CaTcSi (space group P4/nmm) by r2SCAN+rVV10 (remark: the magnetic order is undecided) => magnetization M 0.0 μ_B/atom
Sr2Mn3Bi2O2 (space group I4/mmm) by r2SCAN => magnetization M 0.0 μ_B/atom
Co3Pt (space group I4/mmm) by r2SCAN => magnetization M 1.6 μ_B/atom
YMoB4 (space group Cmmm) by r2SCAN => magnetization M 0.0 μ_B/atom
Cs3PdClF4 (space group P2/m) by r2SCAN+rVV10 => magnetization M 0.0 μ_B/atom
Sr2BiH (space group P4/mmm) by r2SCAN+rVV10 => magnetization M 0.0 μ_B/atom
Ag2HgSnS4 (space group I-4) by PBE => magnetization M 0.0 μ_B/atom
romarchite (tin monoxide) by r2SCAN => magnetization M 0.0 μ_B/atom
AgNbMoO6 (space group P1) by PBE0 => magnetization M 0.0 μ_B/atom
Li4MnFe3O8 (space group C2/m) by r2SCAN+U => magnetization M 0.7 μ_B/atom
Ca2Zn2Br (space group R-3m) by r2SCAN+rVV10 => magnetization M 0.0 μ_B/atom
CaAlGe (space group P-6m2) by r2SCAN+rVV10 => magnetization M 0.0 μ_B/atom
La2PBr2 (space group P-3m1) by r2SCAN+rVV10 => magnetization M 0.0 μ_B/atom
CuOsF6 (space group R-3) by r2SCAN => magnetization M 0.4 μ_B/atom
Zr4Ir6Ge7 (space group Im-3m) by PBE => magnetization M 0.0 μ_B/atom
Sr2MgCd2 (space group Immm) by PBEsol => magnetization M 0.0 μ_B/atom
Lu5In3 (space group P6_3/mcm) by r2SCAN => magnetization M 0.0 μ_B/atom
W2O3Cl4 (space group Pnnm) by r2SCAN+rVV10 => magnetization M 0.0 μ_B/atom
Mn2VF6 (space group P-31m) by r2SCAN+U => magnetization M 0.8 μ_B/atom
CsLi4Cl5 (space group Pmc2_1) by r2SCAN => magnetization M 0.0 μ_B/atom
EuPdIn (space group Pnma) by PBE => magnetization M 0.0 μ_B/atom
Ca3Ni13B2 (space group P6/mmm) by PBE => magnetization M 0.2 μ_B/atom
LaAs5 (space group P2_1/m) by r2SCAN => magnetization M 0.0 μ_B/atom
FeAl3O6 (space group Pc) by r2SCAN => magnetization M 0.0 μ_B/atom